NdOs4P12 (space group Im-3)
functional: DFT (r2SCAN)
volume: 15.6 Å^3/atom

hexagonal La2O2S (space group P-3m1)
functional: hybrid DFT (HSE06)
calculated electronic band gap: 4.11 eV

C12H20CoN10O6 (space group P-1)
functional: r²SCAN+rVV10
electron DOS effective mass: 8.4 m_e
CB effective density of states at 300 K: 6.1e+20 cm^-3
spacing of the two lowest conduction bands in the spin channel of the CBM: 0.16 eV
exchange splitting between the conduction band minima of the two spin channels: 0.24 eV
mdh*: 15 m_e
effective density of states at the valence band edge at 300 K: 1.5e+21 cm^-3

CrPd12Bi3 (space group P4/mmm)
functional: DFT (r2SCAN)
volume: 16.6 Å^3/atom

As4CdMgSi2 (space group I-4)
functional: DFT (r2SCAN)
√⟨u_c²⟩ of As at 298 K: 0.100 angstrom
rms displacement of As perpendicular to c at 298 K: 0.092 angstrom

LuNaPo2 (space group R-3m)
functional: DD-PBE0
calculated lowest direct bandgap: 1.993 eV

LiTlSe2 (space group I-42d)
functional: r²SCAN+rVV10
valence-band hole effective mass within the ab plane: 0.88 m_e
c-axis hole mass mh,c: 0.91 m_e

Cs2HfS3 (space group Cmcm)
functional: the RPA on formation and cohesion (on r²SCAN's orbitals)
compound formation energy from RPA total energies: -1.75 eV/atom